DFT results

We ran PET-OMat-S (machine-learned potential) on Cs4BiNbCl12 [R-3m, no. 166] and found that its unit cell volume (hexagonal axes) is 2009 Å³, its number of formula units Z is 3 and its volume per atom is 37.20 Å³.
When Cd6SSe3Te2 [C2/m, no. 12] is calculated with r2SCAN, the cell volume is 588.1 Å³ and the number of atoms in the cell is 24.
When NiVTe2 [Pmna, no. 53] is calculated with LDA, the unit cell volume is 319.4 Å³ and the number of formula units Z is 4.
When ScW2N5 [C2/c, no. 15] is calculated with r2SCAN, the cell volume V is 400.0 Å³ and the number of formula units Z is 4.